DFT results

We ran DFT-HSE06 on Mg₂NiNb₂O₈ (C2/c, No. 15) and found that its calculated band gap is 4.5 eV.
When Au₂GeSeS₂ (Cmc2₁, No. 36) is calculated with the RPA on the volume (on r2SCAN's orbitals), the volume by the RPA is 23.55 Å³ per atom.
We ran r2SCAN+rVV10 with HSE06 band edges on an ε-GaSe(0001)/hexagonal InGaO₃(0001) junction and found that its valence offset (film less substrate) is 2.24 eV and its conduction offset (film less substrate) is 0.725 eV.
We ran DFT-r2SCAN on VRh₂Pt₈ (C2/m, No. 12) and found that its site moments (V) is -1.08 μB and its site moments (Rh) is 0.62 μB.
When MgTa2B6 (P6/mmm) is calculated with SCAN, the density of states within about 0.2 eV of the Fermi level is 0.146 states/eV per atom.
When RbAg₂PS₄ (I4̄2m, No. 121) is calculated with r2SCAN+rVV10 shifted to the HSE06 gap, the calculated onset above band gap is 1.13 eV, the onset of direct absorption at 10 per μm is 3.84 eV, the direct absorption at 589 nm is 0.00 per μm and the efficiency of an ideal solar cell 0.5 μm thick by direct absorption is 1.4 %.
We ran HSE06 + SOC on electrons in Sc4Se5S (C2/m) and found that its highest power factor over relaxation time (300 K) is 7.2 ×10¹⁰ W/(m K² s), its highest power factor over relaxation time (600 K) is 14 ×10¹⁰ W/(m K² s) and its highest power factor over relaxation time (900 K) is 20 ×10¹⁰ W/(m K² s).
We ran DFT-r2SCAN on LaCo₂In₂B (P4/mmm, No. 123) and found that its lowest optical phonon at the zone centre (negative if imaginary) is 90.11 cm⁻¹.
When a N vacancy in hexagonal boron nitride is calculated with DFT-HSE06 (remark: The perfect crystal gains by a distortion that a defect or a carrier set off in another calculation, so it is probably unstable at 0 K, and these numbers are for the undistorted form), the transition level above valence band (+1/0) is 3.25 eV, the transition level below conduction band (+1/0) is 1.62 eV, the transition level above valence band (0/-1) is 4.27 eV and the transition level below conduction band (0/-1) is 0.60 eV.
We ran r2SCAN+U+rVV10 on Bi₃Mn₂O₆Cl (P2/c, No. 13) and found that its bulk modulus is 45 GPa.
When antisite Sn on the S sublattice in La₂SnS₅ (Pbam, No. 55) (site 4g at 0.19 0.07 0, in the growth that favours it most) is calculated with r2SCAN with HSE06 band edges (remark: further charges may be stable), the formation energy with Fermi level at valence band top (charge +4) is 0.34 eV, the formation energy with Fermi level at valence band top (charge +3) is 0.49 eV, the formation energy with Fermi level at valence band top (charge +2) is 0.83 eV, the formation energy with Fermi level at valence band top (charge +1) is 1.40 eV, the formation energy with Fermi level at valence band top (charge 0) is 1.96 eV and the formation energy with Fermi level at valence band top (charge -1) is 3.18 eV.
When AgZn₂AlTe₄ (I4̄2m, No. 121) is calculated with Boltzmann equation in r2SCAN+rVV10, the ratio of the best direction's lattice thermal conductivity to the worst's at 300 K by the Boltzmann equation in r2SCAN is 1.15, the lattice thermal conductivity in its worst direction at 300 K by the Boltzmann equation in r2SCAN is 4.08 W/(m K), the mean width of the phonons, as a share of their frequency, in r2SCAN with dispersion forces at 300 K is 1.4 % and the mean lattice thermal conductivity at 300 K by the Boltzmann equation in r2SCAN is 4.47 W/(m K).
When a MoNb electrode on amorphous ZrO₂ is calculated with DFT-r2SCAN (remark: a learned potential made the glass), the work function of the parted electrode is 3.96 eV and the unrelaxed work of separation is 2.99 J/m².
When UO₃ (uranyl oxide) (Pm3̄m, No. 221) is calculated with DFT-r2SCAN, the elastic constant (C11) is 412 GPa, the elastic constant (C12) is 36.6 GPa and the elastic constant (C44) is 26.7 GPa.
We ran DFT-PBEsol on Ag₂ZnSn (I4̄m2, No. 119) and found that its lowest optical phonon at the zone centre (negative if imaginary) is 74.66 cm⁻¹.
We ran vdW-DF3-opt2 on Tl₃TaS₄ (I4̄3m, No. 217) and found that its energy of formation is -0.7 eV/atom.
When Hf₄Ni₂SbP (Pm, No. 6) is calculated with DFT-r2SCAN, the volume is 18 Å³/atom.
When the AgBi₂S₃Cl (0 1 0) surface (P2₁/m, No. 11) (4.0 Å film) is calculated with HSE06@PBE, the surface electron affinity is 3.6 eV.
We ran DFT-r2SCAN on Na₃LiTh₂S₆ (C2/m, No. 12) and found that its energy above hull is 14 meV/atom, its cohesive energy is 4.77 eV/atom, its density is 4.26 g/cm³ and its formation energy with spin-orbit coupling is -1.904 eV/atom.
When SrMg2Bi2 (I4/mmm) is calculated with DFT-PBEsol, the volume is 30 Å³/atom.
We ran DFT-r2SCAN on SrZnGe (P63/mmc) and found that its volume is 25 Å³/atom.
When a tetragonal ZnP₂(001)/rhombohedral MnTiO₃(101̄4) junction is calculated with r2SCAN+rVV10, the work of separation is 0.76 J/m², the shortest distance across is 1.95 Å and the interface dipole is 0.21 eV.
We ran DFT-r2SCAN on EuFeOSe (P4/nmm) and found that its volume is 18 Å³/atom.
We ran DFT-r2SCAN on dissakisite CaLaMgAl₂Si₃O₁₂(OH) and found that its electrons per atom (filled shells, H 1s) is 0.4, its band centre from the valence band top (filled shells, H 1s) is -6.29 eV, its electrons per atom (filled shells, Si 3p) is 0.9, its band centre from the valence band top (filled shells, Si 3p) is -4.31 eV, its electrons per atom (filled shells, O 2p) is 5.2 and its band centre from the valence band top (filled shells, O 2p) is -2.60 eV.
We ran DFT-r2SCAN on Ta₄Tc (I4/m, No. 87) and found that its net moment is 0.0 μB/atom.
We ran r2SCAN+rVV10 with HSE06 band edges on Zn-site Eu in Zn₅Te₄S (Imm2, No. 44) (site 2a at 0 0 0, in the growth that favours it most) and found that its formation energy with Fermi level at valence band top (charge 0) is 0.80 eV and its formation energy with Fermi level at valence band top (charge -1) is 3.62 eV.
We ran DFT-r2SCAN on LiAg₂(BF₄)F₂ (P1, No. 1) and found that its volume is 13 Å³/atom.
When the H interstitial in Gd₃Al₅O₁₂ (GAG) (Ia3̄d, No. 230) is calculated with DFT-r2SCAN, the binding energy of one added H atom is -2.76 eV, the volume that one added H atom takes up is 3.8 Å³ and the change of the cell's net moment with one H atom added is 1 μB.
We ran r2SCAN+rVV10 on a cubic YbHg(111)/fcc Cu(111) junction and found that its work of separation is 2.39 J/m², its shortest distance across is 2.63 Å and its contact potential is -1.17 eV.
We ran DFT-r2SCAN on Y₄AuCd (P4/mmm, No. 123) and found that its bulk modulus is 55 GPa.
When the (1-11) surface of RhGe15Te8Se8 (P1) is calculated with DFT-r2SCAN (remark: may be polar), the surface energy is 0.2 J/m2.
When BaSr₂Y₂Cu₂PtO₁₀ (Cm, No. 8) is calculated with r2SCAN+U, the largest atomic moment is 0.64 μB, the magnetisation is 0.00 T and the lead of parallel spins over the best other order is -3 meV per magnetic atom.